DFT results

AlGaCu₂O₄ in C2/m by r2SCAN => unit cell volume 167.1 Å³, number of formula units Z 2
Zr₂MnSe₄ in C2/m by r2SCAN => cell volume (14 atoms) 312.6 Å³
AgTiZr₂ in P4₂/mmc by r2SCAN => volume of the conventional unit cell 159.1 Å³, number of atoms in the cell 8
ReO3-type WO₃ by r2SCAN => conventional cell volume 54.83 Å³, number of atoms in the cell 4, volume per atom 13.71 Å³
bcc Ti by SCAN => unit-cell volume 34.09 Å³, number of atoms in the cell 2
Mg₂Mn₆CN in P4/mmm by PBE => conventional cell volume 115.1 Å³, number of atoms in the cell 10
MgO₄ in P2/m by BEEF-vdW => unit cell volume (Z = 1) 64.01 Å³
V₆HfSc₃Si₆ in Amm2 by PBE => unit cell volume 488.0 Å³, number of atoms in the cell 32
U₃ScCs₂O₁₂ in R3̄m by r2SCAN => volume of the conventional unit cell (hexagonal axes) 1003 Å³, number of formula units Z 3
Ba₈SiAs₄Te₄ in F4̄3m by r²SCAN+rVV10 => cell volume V 2606 Å³, number of formula units Z 4, volume per atom 38.32 Å³
Ga₂TaLi in P4/mmm by PBEsol => unit cell volume 58.56 Å³, number of formula units Z 1
Cd₂KCsAsP in C2/m by r²SCAN+D3(BJ)-ATM => volume of the conventional unit cell 736.4 Å³, number of formula units Z 4, volume per atom 30.68 Å³
ZrHfGe₂O₈ in P4̄2m by WC => unit-cell volume 125.6 Å³, number of formula units Z 1
CuHfP2 in P4/nmm by r2SCAN => cell volume 118.2 Å³, number of atoms in the cell 8
Mg3MnC in P3m1 by r2SCAN => conventional cell volume (Z = 1) 81.15 Å³
Zr4AlAsN2 in P-6m2 by PBEsol => volume of the unit cell 126.3 Å³, number of atoms in the cell 8